## orthorhombic GeSi3O8 (space group Immm)
MACE-MPA-0+D3(BJ) (machine-learned potential) results
unit cell volume: 200.4 Å³
number of formula units Z: 2

## orthorhombic TaNiPtZn (space group F222)
SevenNet-l3i5 (machine-learned potential) results
remark: doubtful: it relaxed to a cell whose proportions differ from the given one's by over 8%
conventional cell volume: 232.3 Å³
number of formula units Z: 4
volume per atom: 14.52 Å³

## rhombohedral CaGeIn4S8 (space group R3m)
SevenNet-0 (machine-learned potential) results
unit cell volume (hexagonal axes, Z = 3): 1049 Å³

## tetragonal HfTaO4 (space group P-4m2)
PBEsol results
unit cell volume (Z = 1): 63.15 Å³

## Cu2SeSO8 (space group Amm2)
MACE-MPA-0 (machine-learned potential) results
unit cell volume (24 atoms): 299.6 Å³

## rhombohedral CsNdO2 (space group R-3m)
PBEsol results
volume of the conventional unit cell (hexagonal axes, Z = 3): 229.8 Å³

## hexagonal Al (space group P6/mmm)
EAM (force field) results
unit cell volume (3 atoms): 52.18 Å³

## tetragonal AgCuAl (space group I4mm)
PBE results
volume of the conventional unit cell: 88.78 Å³
number of atoms in the cell: 6

## monoclinic Pr8Ru3Ir2 (space group C2/m)
r²SCAN results
cell volume V (Z = 2): 758.9 Å³

## monoclinic InGaSe2 (space group Cm)
PBE+D3(BJ) results
unit-cell volume: 427.0 Å³
number of atoms in the cell: 16

## orthorhombic SnGeTe4 (space group Cmmm)
PBE results
volume of the unit cell (12 atoms): 406.6 Å³

## monoclinic Zr2TiFe4As4 (space group Pm)
r²SCAN results
cell volume (Z = 1): 179.1 Å³

## trigonal LaAgOSe (space group P3m1)
r2SCAN+D3(BJ)-ATM results
cell volume (4 atoms): 93.50 Å³

## tetragonal Rb2MgSiTe4 (space group I-42m)
HSE06 results
unit-cell volume: 572.9 Å³
number of formula units Z: 2

## orthorhombic MgCrN2 (space group Pna21)
r²SCAN results
cell volume: 186.4 Å³
number of atoms in the cell: 16

## fluorite-type PtAl2
PBE results
unit-cell volume: 210.9 Å³
number of atoms in the cell: 12